{"formula": "Y2PdGa", "sg": "Imma", "xc": "DFT-r2SCAN", "unit-cell volume (16 atoms) [Å³]": 370.6}
{"formula": "monoclinic Al₂Si₃₄C₃₅O", "sg": "Pm", "xc": "DFT-r2SCAN", "unit-cell volume (Z = 1) [Å³]": 748.1, "volume per atom [Å³]": 10.39}
{"formula": "orthorhombic ZnPt₃O₆", "sg": "Cmmm", "xc": "r2SCAN+rVV10", "unit-cell volume [Å³]": 222.2, "number of formula units Z": 2}
{"formula": "tetragonal In₃GaSe₄", "sg": "I4̄2m", "xc": "PET-MAD-S 1.6 (machine-learned potential)", "unit-cell volume [Å³]": 436.7, "number of formula units Z": 2, "volume per atom [Å³]": 27.29}
{"formula": "Co3PtH2", "sg": "R-3m", "xc": "DFT-r2SCAN", "unit-cell volume (hexagonal axes) [Å³]": 155.9, "number of atoms in the cell": 18, "volume per atom [Å³]": 8.660}
{"formula": "monoclinic Hf₅ZrIr₄Cu₂", "sg": "C2/m", "xc": "DFT-r2SCAN", "unit-cell volume [Å³]": 412.3, "number of atoms in the cell": 24, "volume per atom [Å³]": 17.18}
{"formula": "monoclinic KLaHf₂O₆", "sg": "C2/m", "xc": "MACE-MPA-0 (machine-learned potential)", "unit-cell volume (Z = 2) [Å³]": 382.2}
{"formula": "CaLaCoCu", "sg": "C2", "xc": "DFT-PBEsol", "unit-cell volume (8 atoms) [Å³]": 173.1}
{"formula": "face-centered cubic titanium", "xc": "EAM (force field)", "unit-cell volume (4 atoms) [Å³]": 71.73}
{"formula": "B1 lead sulfide", "xc": "DFT-PBE", "unit-cell volume (8 atoms) [Å³]": 216.9}
{"formula": "tetragonal CrPt₂Pd", "sg": "P4/mmm", "xc": "HSE03", "unit-cell volume (4 atoms) [Å³]": 59.55}
{"formula": "rhombohedral CrVO₃", "sg": "R32", "xc": "MACE-MPA-0 (machine-learned potential)", "unit-cell volume (hexagonal axes, Z = 6) [Å³]": 314.4}
{"formula": "monoclinic PtNi₃Ge₄", "sg": "Pm", "xc": "DFT-PBE", "unit-cell volume (Z = 1) [Å³]": 116.5, "volume per atom [Å³]": 14.56}
{"formula": "monoclinic CaSnP₂O₈", "sg": "C2/m", "xc": "MACE-MPA-0 (machine-learned potential)", "unit-cell volume [Å³]": 318.6, "number of atoms in the cell": 24}
{"formula": "monoclinic Au₂ZnAgPd₄In₄", "sg": "Cm", "xc": "DFT-r2SCAN", "unit-cell volume (24 atoms) [Å³]": 416.9}
{"formula": "monoclinic SrCa₅O₆", "sg": "C2/m", "xc": "DFT-HSE06", "unit-cell volume [Å³]": 344.6, "number of formula units Z": 2, "volume per atom [Å³]": 14.36}
{"formula": "rhombohedral bismuth arsenide", "sg": "R3m", "xc": "r2SCAN+rVV10", "unit-cell volume (hexagonal axes, Z = 3) [Å³]": 167.2}
{"formula": "tetragonal CaCdSi", "sg": "P4/nmm", "xc": "r2SCAN+D3(BJ)", "unit-cell volume [Å³]": 136.5, "number of atoms in the cell": 6}
{"formula": "theta-tantalum nitride", "xc": "TPSS", "unit-cell volume [Å³]": 21.79, "number of formula units Z": 1, "volume per atom [Å³]": 10.89}
{"formula": "tetragonal FeOs₂O₆", "sg": "P4₂/mnm", "xc": "DFT-r2SCAN", "unit-cell volume (18 atoms) [Å³]": 191.9}
{"formula": "cubic La₂Rh", "sg": "Fm3̄m", "xc": "DFT-r2SCAN", "unit-cell volume (Z = 4) [Å³]": 354.4}
{"formula": "tetragonal LiCu₄Cd₁₀Ga₅S₂₀", "sg": "I4̄", "xc": "DFT-r2SCAN", "unit-cell volume (80 atoms) [Å³]": 1750, "volume per atom [Å³]": 21.88}
{"formula": "Tl2CaS2", "sg": "R-3m", "xc": "r2SCAN+rVV10", "unit-cell volume (hexagonal axes, 15 atoms) [Å³]": 410.7}
{"formula": "orthorhombic Ba₃Sr₅Mg", "sg": "Imm2", "xc": "PET-OMat-S (machine-learned potential)", "unit-cell volume [Å³]": 949.6, "number of atoms in the cell": 18}
{"formula": "rhombohedral Mg₂HgZn₂Te₅", "sg": "R3m", "xc": "MACE-MPA-0 (machine-learned potential)", "unit-cell volume (hexagonal axes, 30 atoms) [Å³]": 994.6}
{"formula": "monoclinic YWAs₃", "sg": "P2₁/m", "xc": "DFT-PBEsol", "unit-cell volume (10 atoms) [Å³]": 293.7}
{"formula": "cubic scandium fluoride", "xc": "DFT-r2SCAN", "unit-cell volume (4 atoms) [Å³]": 65.48}
{"formula": "monoclinic Be₂TeO", "sg": "Cm", "xc": "DFT (LDA)", "unit-cell volume (24 atoms) [Å³]": 380.4, "volume per atom [Å³]": 15.85}
{"formula": "Al5GeP4", "sg": "R3m", "xc": "DFT-PBEsol", "unit-cell volume (hexagonal axes, Z = 3) [Å³]": 631.2}
{"formula": "orthorhombic AgZn₄", "sg": "Immm", "xc": "DFT-r2SCAN", "unit-cell volume [Å³]": 148.0, "number of formula units Z": 2, "volume per atom [Å³]": 14.80}
{"formula": "tetragonal PoAl₂S₄", "sg": "I4/m", "xc": "DFT-PBEsol", "unit-cell volume (14 atoms) [Å³]": 324.7, "volume per atom [Å³]": 23.19}
{"formula": "Ti4Zr4BiSb3", "sg": "Amm2", "xc": "DFT-PBEsol", "unit-cell volume [Å³]": 494.5, "number of formula units Z": 2}